DFT results

r²SCAN predicts that Ta5Mo3 (P2/m, #10) has a bulk modulus of 228 GPa.
r²SCAN gives a (112)-oriented Mo2CoB2 surface (Immm, #71) (non-spin-polarized) a specific surface energy of 3.18 J/m2.
r²SCAN predicts that Y2Ru2Sn2C (C2/m, #12) has a stiffness coefficient c44 of 70.5 GPa, a stiffness coefficient c55 of 42.2 GPa, a stiffness coefficient c66 of 31.9 GPa, a stiffness coefficient c15 of 14.6 GPa, a stiffness coefficient c25 of 15.0 GPa and a stiffness coefficient c35 of -2.8 GPa.
HSE predicts that H_i in wurtzite CdS (P63mc, #186) (remark: further charges may be stable) has a (+/-) transition level above the valence band of 2.14 eV and a (+/-) transition level below the conduction band of 0.09 eV.
r2SCAN+rVV10 gives K3GdAs2S8 (C2/c, #15) a rigidity modulus of 10.8 GPa, a modulus of elasticity of 27.3 GPa, a Poisson ratio (ν) of 0.27, a crystal density of 3.01 g/cm³, a bulk modulus of elasticity of 18.2 GPa and a universal anisotropy index (5G_V/GR + KV/KR − 6) of 0.74.
HSE gives half-Heusler YPdSb (F-43m) an atomic volume of 23.5 Å3/atom.
r²SCAN predicts that Sc3Pd2Al4 (C2/m, #12) has an atomic volume of 17.7 Å3/atom.
HSE06 + spin-orbit coupling predicts that positive charge carriers (holes) in ordered CdTe0.2S0.8 (I-4m2, #119) has a thermopower S with 1e+18 carriers/cm³ at 900 K of 700 μV/K, a thermopower S with 1e+19 carriers/cm³ at 900 K of 504 μV/K, a thermopower S with 1e+20 carriers/cm³ at 900 K of 309 μV/K and a thermopower S with 1e+21 carriers/cm³ at 900 K of 111 μV/K.
r²SCAN predicts that Ta4SiB (P4/mcc, #124) has an ε2 at 0.5 eV excluding the intraband (Drude) term of 43, an ε2 at 0.75 eV excluding the intraband (Drude) term of 38, an ε2 at 1 eV excluding the intraband (Drude) term of 31, an ε2 at 1.25 eV excluding the intraband (Drude) term of 27, an ε2 at 1.5 eV excluding the intraband (Drude) term of 26 and an ε2 at 2 eV excluding the intraband (Drude) term of 24.
PBEsol+DMFT predicts that Rh12CoNi3 (P4/mmm, #123) has a long-time d-shell moment in the paramagnet (maximum over sites) of 1.059 μ_B and a largest instantaneous d-shell magnetic moment of 1.766 μ_B.
r²SCAN gives ZrMoGa (Imma, #74) a Ga 4p orbital occupancy per atom of 2.3 and a centre of gravity of the occupied Ga 4p states with respect to the Fermi energy of -3.03 eV.
r2SCAN+rVV10 gives melt-quenched amorphous Al31.1Hf4.8Sr4O60.2 (remark: a learned potential made the glass; this method failed its lab check; its conductivities tend to be low) a diffuson thermal conductivity (Allen-Feldman) at 300 K of 1.02 W/(m·K) and a 300 K thermal diffusivity of 0.439 mm²/s.
r²SCAN gives Hf2Cu3Au (P4mm, #99) an atomic volume of 15.8 Å3/atom.
r²SCAN gives Se_P in PdWP2 (P63/mmc, #194) (on 1 of 16 sublattice sites) a DOS within ~0.4 eV of EF of 0.274 states/eV per atom.
r²SCAN gives La3CoCu (P-1, #2) a Cu quadrupolar coupling constant CQ (absolute value) of 36.6 MHz and a Cu NQR frequency ν_NQR (highest line) of 19.3 MHz.
r2SCAN+D3(BJ)-ATM gives a (100)-oriented KRh2P2 surface (I4/mmm, #139) (3.9 Å thick) a work function of 4.35 eV.
r2SCAN+U gives Pb3Mn5V2O16 (P-3m1) (remark: the magnetic order is undecided) a magnetization M of 0.73 Bohr magnetons per atom.
r2SCAN with HSE06 band edges predicts that Vac_C in CaC2O4 (Pmna, #53) (4h position, fractional coordinates 0, 0.43, 0.93, optimal growth conditions for forming this defect) has a formation energy at the VBM for charge state +2 of 2.21 eV, a formation energy at the VBM for charge state +1 of 2.08 eV, a formation energy at the VBM for charge state 0 of 3.23 eV, a formation energy at the VBM for charge state -1 of 7.15 eV and a formation energy at the VBM for charge state -2 of 12.21 eV.
r²SCAN predicts that ScNb2Ga4 (I4/mmm, #139) has a reflectance dip wavelength of 610 nm and a reflectivity at the bottom of the spectral dip of 43 %.
HSE gives CsCeCo2F8 (R-3, #148) a calculated minimum direct energy gap of 3.99 eV.
HSE predicts that Te3SeO12 (R-3) has a calculated E_gap of 2.78 eV.
r2SCAN+rVV10 gives Na3AlSb2 (Ibam, #72) an atomic volume of 27.6 Å3/atom.
HSE predicts that ScGaAl2O6 (Pna21, #33) has a calculated minimum direct energy gap of 6.02 eV and a calculated electronic band gap Eg with SOC included of 6.02 eV.
r2SCAN+rVV10 predicts that C10H10CuN2O4 (P-1, #2) has an energy above hull (E_hull) of 233 meV atom⁻¹, a cohesive energy Ec of 4.96 eV per atom and a crystal density of 1.77 g/cm³.